Computed values

Al₂Mg (P4/nmm, no. 129)
functional: r2SCAN+rVV10, from the optical spectrum
Drude plasma energy ħω_p: 9.81 eV

Pt₈Ta (I4/mmm, no. 139)
functional: BEEF-vdW
V/N: 16.0 Å³ per atom